Simulation summary

1. anti-Ruddlesden–Popper Ca4Bi2O, holes: r²SCAN+SOC (remark: The undoped crystal's own electrons and holes change the coefficient by 10 μV/K or more up to 10¹⁸ per cm³ at 900 K, and the second set's often at heavier doping and lower temperature too. Those values hang on the gap, and on giving electrons and holes the same relaxation time. r2SCAN usually makes a gap too narrow. HSE06 gives these bands a gap of 0.87 eV) 900 K Seebeck coefficient when doped to 1e+18 carriers per cubic centimeter 348 μV K⁻¹, 900 K Seebeck coefficient when doped to 1e+19 carriers per cubic centimeter 339 μV K⁻¹, 900 K Seebeck coefficient when doped to 1e+20 carriers per cubic centimeter 163 μV K⁻¹
2. HgZnSe2 [Cm], electrons: HSE06+SOC 900 K Seebeck coefficient when doped to 1e+18 carriers per cubic centimeter -325 μV K⁻¹, 900 K Seebeck coefficient when doped to 1e+19 carriers per cubic centimeter -153 μV K⁻¹
3. Cs(NH3)NH2 [No. 62], holes: r²SCAN+SOC (remark: The holes are so heavy that they may hop rather than move in bands, which the calculation assumes) 900 K Seebeck coefficient when doped to 1e+18 carriers per cubic centimeter 837 μV K⁻¹, 900 K Seebeck coefficient when doped to 1e+19 carriers per cubic centimeter 639 μV K⁻¹, 900 K Seebeck coefficient when doped to 1e+20 carriers per cubic centimeter 440 μV K⁻¹, 900 K Seebeck coefficient when doped to 1e+21 carriers per cubic centimeter 238 μV K⁻¹
4. RbK2PdF5 [No. 127], holes: r²SCAN+SOC (remark: The holes are so heavy that they may hop rather than move in bands, which the calculation assumes) 900 K Seebeck coefficient when doped to 1e+18 carriers per cubic centimeter 864 μV K⁻¹, 900 K Seebeck coefficient when doped to 1e+19 carriers per cubic centimeter 667 μV K⁻¹, 900 K Seebeck coefficient when doped to 1e+20 carriers per cubic centimeter 468 μV K⁻¹, 900 K Seebeck coefficient when doped to 1e+21 carriers per cubic centimeter 268 μV K⁻¹